| compound | symmetry | functional | result |
|---|---|---|---|
| Ca2MgAg3Sn4 intermetallic | No. 115 | r2SCAN meta-GGA | formation energy -0.3 eV/atom |
| chromium tantalum sulfide Cr3TaS8 | No. 187 | r2SCAN meta-GGA | density 4.39 g/cm³; energy above competing phases 186 meV/atom; cohesive energy 4.29 eV/atom; states at Fermi level 0.19 per eV per atom |